Simulation summary

With rigid-ion Morse (force field), we obtain for zinc(II) oxide (R3m, No. 160) a unit cell volume (hexagonal axes, 18 atoms) of 209.6 Å³.